Simulation summary

r²SCAN + SOC predicts that hole carriers in BaNb$_2$O$_6$ in C222$_1$, No. 20 (remark: The holes are so heavy that they may hop rather than move in bands, which the calculation assumes) has a thermopower S with 1e+18 carriers/cm³ at 300 K of 717 μV K⁻¹, a thermopower S with 1e+19 carriers/cm³ at 300 K of 519 μV K⁻¹, a thermopower S with 1e+20 carriers/cm³ at 300 K of 322 μV K⁻¹ and a thermopower S with 1e+21 carriers/cm³ at 300 K of 135 μV K⁻¹.
DFT-PBEsol predicts that Ag$_2$SiS$_3$ in Cc, No. 9 (-3% uniaxial strain along [010], other dimensions held) has a computed bandgap energy of 1.35 eV.
DFT-HSE06 gives LiAc$_6$Si$_2$S$_{14}$ in P3, No. 143 a computed bandgap energy of 0.00 eV.
DFT-r2SCAN predicts that Cu$_2$PtRuO$_5$ in Pm, No. 6 has a magnetic moment per atom of 0.02 Bohr magnetons per atom.
PET-OMat-S (machine-learned potential) gives SnSi11 in P-4m2 a Voigt–Reuss–Hill shear modulus of 53.58 GPa, a Young's modulus (Voigt–Reuss–Hill average) of 131.6 GPa, a C$_{11}$ of 160.8 GPa, a C$_{12}$ of 28.34 GPa, a C$_{13}$ of 52.34 GPa and a C$_{33}$ of 137.2 GPa.
DFT-HSE06 predicts that a ruthenium dopant on a niobium site (Ru$_{Nb}$) in glassy NbO (atomic ratio Nb:O = 28.6:71.4) (remark: this method missed its lab check; a learned potential made the glass) has a σ of the vertical level E − E$_V$ over sites, q = -3 → -2 of 0.29 eV.
DFT-r2SCAN predicts that Cu$_2$Mg(PO$_4$)$_2$ in C2, No. 5 has a density of states effective mass for electrons of 21 m_0, an effective DOS N$_c$ (T = 300 K) of 2.4e+21 cm^-3, an energy difference from the first conduction band to the next with the same spin of 0.31 eV, a hole mass of 5.1 m_0, a hole DOS mass m$_{dh}$ of 5.0 m_0 and a N$_V$ (300 K) of 2.8e+20 cm^-3.
DFT-r2SCAN gives Cs$_2$Rb$_2$RhO$_4$ in C2/m, No. 12 a K$_0$ of 31 GPa.
DFT-r2SCAN gives NiPt$_3$Al$_2$ in Cmmm, No. 65 a shear modulus G of 80.3 GPa, a modulus of elasticity in tension of 215 GPa, a lateral contraction ratio ν of 0.34, a ρ of 14.1 g/cc, a bulk modulus under hydrostatic loading of 222 GPa and a universal anisotropic index of 0.95.
r²SCAN + SOC predicts that hole carriers in Zn$_2$AlAsO$_6$ in C2/c, No. 15 has a thermopower S with 1e+18 carriers/cm³ at 900 K of 850 μV K⁻¹, a thermopower S with 1e+19 carriers/cm³ at 900 K of 652 μV K⁻¹, a thermopower S with 1e+20 carriers/cm³ at 900 K of 454 μV K⁻¹ and a thermopower S with 1e+21 carriers/cm³ at 900 K of 255 μV K⁻¹.
DFT-r2SCAN gives Y$_2$CdN in Cmcm, No. 63 a formation enthalpy of -1.12 eV per atom.
DFT-HSE06 predicts that Ti2InN in P63/mmc (remark: without LO-TO splitting) has a highest Γ-point phonon frequency of 591 1/cm.
DFT-r2SCAN predicts that Ba$_5$Mg$_4$In in P4/mmm, No. 123 has an interband imaginary permittivity ε″ at 0.5 eV of 57, an interband imaginary permittivity ε″ at 0.75 eV of 39, an interband imaginary permittivity ε″ at 1 eV of 19, an interband imaginary permittivity ε″ at 1.25 eV of 12, an interband imaginary permittivity ε″ at 1.5 eV of 11 and an interband imaginary permittivity ε″ at 2 eV of 13.
DFT-HSE06 gives the (1 0 0) surface plane of Nd$_2$Te$_3$ in Pnma, No. 62 (Te-terminated, with Nd and Te beneath, from the bulk band edges) (remark: 4f levels left out) a CBM depth below vacuum of 4.81 eV.
r²SCAN+rVV10 predicts that Cs$_4$Ce$_3$NdS$_8$ in R$\bar{3}$m, No. 166 has a density of states effective mass for electrons of 0.72 m_0, an effective DOS N$_c$ (T = 300 K) of 1.5e+19 cm^-3, an energy difference from the first conduction band to the next with the same spin of 0.01 eV, an opposite-spin CB edge relative to the overall CB minimum of 0.08 eV, a hole DOS mass m$_{dh}$ of 21 m_0 and a N$_V$ (300 K) of 2.4e+21 cm^-3.
DFT-r2SCAN predicts that BaSr3Si2 in Pmc21 has a vibrational Helmholtz energy A$_{vib}$ at 50 K of 21 meV atom⁻¹, a vibrational Helmholtz energy A$_{vib}$ at 100 K of 14 meV atom⁻¹, a vibrational Helmholtz energy A$_{vib}$ at 200 K of -13 meV atom⁻¹, a vibrational Helmholtz energy A$_{vib}$ at 298 K of -51 meV atom⁻¹, a vibrational Helmholtz energy A$_{vib}$ at 600 K of -214 meV atom⁻¹ and a vibrational Helmholtz energy A$_{vib}$ at 1000 K of -489 meV atom⁻¹.
DFT-r2SCAN gives Mn3Pd3Pt2 in Cmmm a magnitude of the Mn spin magnetic moment with spin-orbit coupling of 4.10 μB and a total spin magnetic moment with spin-orbit coupling of 4.19 μB per formula unit.
r²SCAN+rVV10 gives Cu$_3$Ga in P6$_3$/mmc, No. 194 a shear modulus G of 54 GPa and a modulus of elasticity in tension of 146 GPa.
r²SCAN+U gives Cr$_3$BO$_6$ in Pnma, No. 62 a max. phonon frequency of 1090 1/cm, a maximum ω$_{LO}$(Γ) of 1088 1/cm, a mean phonon frequency of 497 1/cm, a T$_D$ derived from the average phonon frequency of 954 K, a maximum phonon gap of 82 1/cm and a zero-point energy correction of 92.5 meV atom⁻¹.
DFT-r2SCAN gives CaCuMg$_{14}$O$_{16}$ in Pmmm, No. 47 (at 600 K) a median mean free path of heat-carrying phonons of 82 nm, a median group velocity of heat-carrying phonons of 5.7 km/s and a median τ of heat-carrying phonons of 15 ps.
TM predicts that an yttrium dopant on a barium site (Y$_{Ba}$) in BaC$_2$ in C2/c, No. 15 (1 in 8) (remark: doubtful: it includes the strain energy of another functional's geometry) has a substitutional energy of -0.54 eV.
DFT-r2SCAN predicts that Al as a dilute alloying solute in trigonal V$_6$C$_5$ (remark: it replaces V) has a solution enthalpy at the solid solubility limit of 1.12 eV and a relaxation volume ΔV$_{rel}$ of 0.7 Å³ per solute atom.
DFT-r2SCAN gives YMgZr in Pmmn, No. 59 a mean Bader atomic volume of yttrium of 22.3 Å^3, a mean Bader atomic volume of magnesium of 27.6 Å^3 and a mean Bader atomic volume of zirconium of 29.4 Å^3.
the bands' velocities (r²SCAN, with PBEsol's spin-orbit correction) gives Zr$_2$CuSb$_3$ in P$\bar{4}$m2, No. 115 a Drude plasma frequency from r2SCAN, SOC-corrected where applicable of 3.51 eV.